## pyrite-type MnTe2
PBEsol results
cell volume (12 atoms): 258.1 Å³

## O8Sr3V2 (space group C2/m, monoclinic)
PBEsol results
remark: doubtful: it relaxed to a cell whose proportions differ from the given one's by over 8%
volume of the unit cell (Z = 2): 360.7 Å³

## MgSi2SrZn2 (space group P-3m1, trigonal)
LDA results
unit-cell volume (Z = 1): 112.5 Å³
volume per atom: 18.76 Å³

## Al3As3In4Sb4 (space group R3m, rhombohedral)
LDA results
cell volume (hexagonal axes): 1205 Å³
number of formula units Z: 3

## C5TiW4 (space group Amm2, orthorhombic)
PBEsol results
cell volume V (20 atoms): 206.2 Å³
volume per atom: 10.31 Å³

## Ge3HfN8SiSn (space group Pm, monoclinic)
PBE results
unit cell volume: 191.7 Å³
number of atoms in the cell: 14

## GeHgLi2S2Se2 (space group C2, monoclinic)
PBEsol results
volume of the conventional unit cell: 358.1 Å³
number of atoms in the cell: 16
volume per atom: 22.38 Å³

## CaIn2 (space group P63/mmc)
PET-MAD-S 1.6 (machine-learned potential) results
unit cell volume (Z = 2): 162.3 Å³
volume per atom: 27.05 Å³

## Nd2O5Se2Ti2 (space group Cmmm, orthorhombic)
r²SCAN results
unit-cell volume (Z = 2): 403.7 Å³

## La2OSc2Si2 (space group I4/mmm, tetragonal)
r²SCAN results
volume of the unit cell (Z = 2): 303.2 Å³
volume per atom: 21.66 Å³

## F6Na2PbSr (space group R3, rhombohedral)
r²SCAN results
unit cell volume (hexagonal axes, Z = 3): 469.2 Å³
volume per atom: 15.64 Å³

## LiTi (space group P4/nmm, tetragonal)
PBEsol results
conventional cell volume: 72.04 Å³
number of atoms in the cell: 4
volume per atom: 18.01 Å³

## AcInZn (space group P63mc, hexagonal)
r2SCAN+rVV10 results
unit cell volume: 167.2 Å³
number of atoms in the cell: 6

## Cs2PtSTe (space group Imm2)
HSE06 results
volume of the conventional unit cell (Z = 2): 341.0 Å³

## BiCs2PSr2 (space group P4mm, tetragonal)
PET-OMat-S (machine-learned potential) results
unit cell volume (Z = 1): 272.7 Å³
volume per atom: 45.45 Å³

## BiC2Hf4Te (space group P-6m2, hexagonal)
r²SCAN results
unit-cell volume (Z = 1): 142.7 Å³
volume per atom: 17.84 Å³